Calculated properties

At the DFT-r2SCAN level, Cr4GaC2P (space group P-6m2) shows an elastic constant C11 of 226 GPa, an elastic constant C12 of 102 GPa, an elastic constant C13 of 78.5 GPa, an elastic constant C33 of 284 GPa and an elastic constant C44 of 114 GPa.
At the DFT-r2SCAN level, EuCuTeF (space group P4/nmm) shows a computed smallest valence-to-conduction band separation at the same k-point of 0.88 eV and a computed E_g (with SOC) of 0.61 eV.
According to r2SCAN+rVV10, SrCuMnTe3 (space group Cmcm) has a N(E_F) of 0.43 per eV per atom.
At the r2SCAN+rVV10 level, a Ba3Sr3As2P4(10-10) slab (space group P-62m) (terminated by Ba over 2 P) shows an occupied surface-state energy referenced to the valence band top of 0.42 eV and a directionally averaged tensile surface stress of -0.2 N/m.
According to PBEsol+DMFT at 600 K with a fixed double counting, Ti3Co5 (space group Cmmm) has a proportion of states on the magnetic ions at the poorer edge of the DMFT band gap, defined as 0 if the gap is absent or set by a broad band of 0.00 %.
At the DFT-HSE06 level, RuPb2 (space group I4/mcm) (on the lattice of RuSn2) shows a computed bandgap of 0.00 eV.
At the DFT-HSE06 level, K2LiVO4 (space group C2/m) shows a computed smallest valence-to-conduction band separation at the same k-point of 5.70 eV and a computed E_g (with SOC) of 5.65 eV.
At the r2SCAN+rVV10 level, a ZrSe2S(10-1) slab (space group P21/m) (terminated by S over 2 Se) shows an outward shift δz of outer S atoms with respect to mid-slab of -0.08 angstrom.
At the r2SCAN+U+rVV10 shifted to the HSE06 gap level, TlCo2CrCl8 (space group R-3) shows an index of refraction at 589 nm for light polarized perpendicular to the c-axis of 2.05 and a refractive index along the c axis at 589 nm of 2.06.
According to r2SCAN+U, monoclinic titanium(II) oxide has a Ti RMS displacement per axis at 298 K of 0.060 angstrom and an O RMS displacement per axis at 298 K of 0.067 angstrom.
According to DFT-r2SCAN, Fe2AsTe3 (space group Pm) has a local magnetic moment on As of -0.06 Bohr magnetons.
At the r2SCAN+rVV10 level, Ba4Pt2CuZn (space group P-6m2) shows an average Bader volume of Ba of 46.4 Å³, an average Bader volume of Pt of 32.6 Å³, an average Bader volume of Cu of 20.1 Å³ and an average Bader volume of Zn of 20.8 Å³.
According to DFT-PBEsol, BaCaMo4O8 (space group Amm2) (+2.4% uniaxial strain along [001]) has a frequency of the lowest Γ-point optical mode (negative values denote imaginary frequencies) of 83.59 cm⁻¹.
At the DFT-r2SCAN level, YAgGa5 (space group P4/mmm) shows a ⟨q_Bader⟩(Y) of 1.53 e, a ⟨q_Bader⟩(Ag) of -0.58 e and a ⟨q_Bader⟩(Ga) of -0.19 e.
At the r2SCAN+rVV10 level, CuHgSCl (space group Pbam) shows a Cu–S nearest-neighbor distance of 2.22 angstrom, a Cu–Cl nearest-neighbor distance of 2.26 angstrom and a Hg–S nearest-neighbor distance of 2.39 angstrom.
According to DFT-r2SCAN, dilithium tartrate (space group C2221) has a powder SHG coefficient of 0.08 pm/V, a largest nonlinear optical coefficient d with fundamental and second harmonic polarised in the same direction of 0.11 pm/V and a Miller's delta of 0.033 pm/V.